Simulation summary

Q: What does r2SCAN give for trigonal As2Ca9Se6 [P-31m, no. 162]?
A: The net moment is 0.00 μB per formula unit.

Task: estimate the r2SCAN result for Y2Al3C3N [P-6m2].
Answer: net moment 0.00 μB per formula unit